MnAsTe in P213 | DFT (r2SCAN) | volume of the conventional unit cell (Z = 4): 277.8 Å³ | volume per atom: 23.15 Å³
zinc telluride in P-3m1 | DFT (LDA) | unit-cell volume (Z = 2): 105.0 Å³
TiAlGe in I41/amd | DFT (r2SCAN) | cell volume V (24 atoms): 377.3 Å³ | volume per atom: 15.72 Å³
CsYZnTe3 in Cmcm | DFT (r2SCAN) | unit cell volume: 885.8 Å³ | number of formula units Z: 4 | volume per atom: 36.91 Å³
InGa3P2Bi2 in Amm2 | DFT (PBEsol) | unit cell volume: 429.2 Å³ | number of formula units Z: 2 | volume per atom: 26.83 Å³
Ti4CuN2 in Cmcm | DFT (r2SCAN) | cell volume V (28 atoms): 336.0 Å³ | volume per atom: 12.00 Å³
zirconium monosilicide in Fm-3m | DFT (PBE) | cell volume V (Z = 4): 157.2 Å³
zinc-blende aluminum monophosphide in F-43m | PW91 | cell volume: 167.0 Å³ | number of formula units Z: 4
InGa2BSb4 in Pm | r2SCAN+D4 | unit cell volume: 217.2 Å³ | number of atoms in the cell: 8
BaGaF in Cmcm | DFT (r2SCAN) | volume of the conventional unit cell (12 atoms): 309.2 Å³
calcium titanium trioxide in P4/mbm | DFT (r2SCAN) | unit cell volume (Z = 2): 112.7 Å³
NbMnRhAl in F-43m | DFT (r2SCAN) | conventional cell volume: 223.2 Å³ | number of atoms in the cell: 16